Simulation summary

Crystal & Space group & Method & Result \\
\hline
Ge$_3$As$_6$S & C2/m, No. 12 & r²SCAN+rVV10 & volume of the unit cell 955.2 Å³; number of formula units Z 4 \\
Ni$_3$CoFe$_2$ & P4/mmm, No. 123 & r2SCAN meta-GGA & conventional cell volume 66.66 Å³; number of atoms in the cell 6 \\
URb$_3$I$_2$Cl$_6$ & C2/m, No. 12 & r²SCAN+U & volume of the conventional unit cell 959.5 Å³; number of formula units Z 2 \\
AgNa$_3$S$_2$ & Ibam, No. 72 & DFT (PBE) & cell volume V (24 atoms) 570.2 Å³; volume per atom 23.76 Å³ \\
KAsH$_2$ & P2$_1$, No. 4 & r²SCAN+rVV10 & volume of the unit cell 163.5 Å³; number of formula units Z 2 \\
Al$_3$InP$_2$SbAs & Cm, No. 8 & r2SCAN meta-GGA & unit cell volume (16 atoms) 390.2 Å³; volume per atom 24.39 Å³ \\
Zr$_4$N$_2$SbS & P$\bar{6}$m2, No. 187 & DFT (PBEsol) & volume of the unit cell (Z = 1) 125.8 Å³; volume per atom 15.73 Å³ \\
HfOH2 & Pmmn & r2SCAN meta-GGA & unit cell volume 62.88 Å³; number of atoms in the cell 8 \\
Zn$_2$La & P6/mmm, No. 191 & r2SCAN meta-GGA & volume of the conventional unit cell 68.58 Å³; number of atoms in the cell 3; volume per atom 22.86 Å³ \\
GaPd$_5$Zr & P4/mmm, No. 123 & r2SCAN meta-GGA & unit cell volume (Z = 1) 112.7 Å³ \\
ThAcB$_2$C$_2$ & P2/m, No. 10 & r2SCAN meta-GGA & volume of the unit cell (12 atoms) 202.0 Å³; volume per atom 16.83 Å³ \\
PtTe & P42/mmc & PET-OMAD-S (machine-learned potential) & volume of the conventional unit cell (Z = 2) 105.2 Å³; volume per atom 26.30 Å³ \\
SBN50 (BaSrNb$_4$O$_{12}$) & P2/m, No. 10 & r2SCAN meta-GGA & cell volume (18 atoms) 245.1 Å³; volume per atom 13.62 Å³ \\
Zn$_5$O$_4$F$_2$ & Amm2, No. 38 & r2SCAN meta-GGA & conventional cell volume (Z = 2) 292.6 Å³ \\
In$_2$AlRhY$_3$Ge$_2$ & Ama2, No. 40 & PET-OMAD-S (machine-learned potential) & unit cell volume 742.6 Å³; number of formula units Z 4 \\
AlGa$_4$Ir & I4/mcm, No. 140 & DFT (PBEsol) & unit cell volume (24 atoms) 393.5 Å³ \\
BaIrNiAs2 & I-4m2 & HSE06 hybrid DFT & volume of the conventional unit cell 207.6 Å³; number of atoms in the cell 10 \\
AlSrSi$_2$ & P$\bar{3}$m1, No. 164 & r2SCAN meta-GGA & unit cell volume (Z = 2) 183.3 Å³ \\
PdLi$_6$I$_8$ & Fm$\bar{3}$m, No. 225 & r²SCAN+rVV10 & volume of the unit cell 1660 Å³; number of formula units Z 4; volume per atom 27.66 Å³ \\
Cr$_2$BiAgO$_8$ & I$\bar{4}$, No. 82 & DFT (PBE) & cell volume V 311.5 Å³; number of atoms in the cell 24; volume per atom 12.98 Å³ \\
KGeSb & P3m1, No. 156 & MS2 & conventional cell volume 94.80 Å³; number of formula units Z 1; volume per atom 31.60 Å³ \\
TiRhBi & F-43m & r2SCAN meta-GGA & cell volume V 242.6 Å³; number of formula units Z 4; volume per atom 20.21 Å³ \\
ZnNiPdBa & R3m, No. 160 & DFT (PBEsol) & conventional cell volume (hexagonal axes) 259.1 Å³; number of formula units Z 3 \\
Cd$_2$Mg$_2$SeS$_3$ & Pmc2$_1$, No. 26 & r²SCAN+rVV10 & conventional cell volume (16 atoms) 392.3 Å³ \\
V2MoGe6 & C222 & DFT (PBEsol) & unit cell volume 260.0 Å³; number of atoms in the cell 18 \\
LiGaI4 & P21/c & r²SCAN+rVV10 & unit cell volume 861.6 Å³; number of atoms in the cell 24; volume per atom 35.90 Å³ \\
silicon(IV) sulfide (SiS$_2$) & Fd$\bar{3}$m, No. 227 & DFT (PBEsol) & unit cell volume (24 atoms) 925.6 Å³ \\
Hf2ZrSiO8 & Pmm2 & PET-OMat-S (machine-learned potential) & cell volume V 131.0 Å³; number of formula units Z 1; volume per atom 10.92 Å³ \\
TaIrGe & F-43m & DFT (PBE) & cell volume (12 atoms) 218.4 Å³; volume per atom 18.20 Å³ \\
PbMg$_2$GeP$_4$ & I$\bar{4}$, No. 82 & r2SCAN meta-GGA & conventional cell volume 387.4 Å³; number of atoms in the cell 16 \\
C$_8$H$_8$N$_2$O$_4$S$_2$ & P2$_1$/c, No. 14 & r²SCAN+rVV10 & cell volume 504.5 Å³; number of formula units Z 2 \\
AlCoSi & Pnma, No. 62 & r2SCAN meta-GGA & unit cell volume 162.8 Å³; number of formula units Z 4 \\